With GGA-PBEsol, we obtain for SrMnSb2 (P4/nmm) a unit-cell volume (8 atoms) of 211.2 Å³.

Calculations on VSiO3 (C2/c) with r²SCAN (remark: not the ground state) yield a unit-cell volume of 423.0 Å³ and a number of atoms in the cell of 40.

Calculations on Li6AsSb (P-6m2) with GGA-PBEsol yield a unit-cell volume of 141.9 Å³ and a number of formula units Z of 1.

With r2SCAN+rVV10, we obtain for Sr2NbO4 (I4/mmm) a unit-cell volume of 202.6 Å³ and a number of formula units Z of 2.

Calculations on LiIrCl6 (C2) with r2SCAN+rVV10 yield a unit-cell volume of 353.3 Å³ and a number of formula units Z of 2.

Calculations on rocksalt NaCl with GGA-PBE yield a unit-cell volume of 186.1 Å³ and a number of formula units Z of 4.

Calculations on LuGe (Cmcm) with r²SCAN yield a unit-cell volume (8 atoms) of 168.6 Å³ and a volume per atom of 21.07 Å³.

With r2SCAN+rVV10, we obtain for Li2Br3O2(ClO2) (P-1) a unit-cell volume of 356.6 Å³ and a number of formula units Z of 2.